Simulation summary

| Compound | Symmetry | Functional | Remark | Highest zone-center phonon frequency [cm⁻¹] |
|---|---|---|---|---|
| Ge2S3 | R-3 | rVV10 | without LO-TO splitting | 274 |
| Ba2GeTe2S2 | P21/m | r2SCAN+rVV10 | without LO-TO splitting | 383 |
| Li2CaThTe4 | P2/m | DFT-PBEsol | without LO-TO splitting | 238 |
| CuAl | Pnma | PET-OMat-S (machine-learned potential) | without LO-TO splitting | 353 |